Calculated properties

At the TPSS level, LaAlS2 (P21/m) shows a volume of the conventional unit cell (8 atoms) of 172.2 Å³.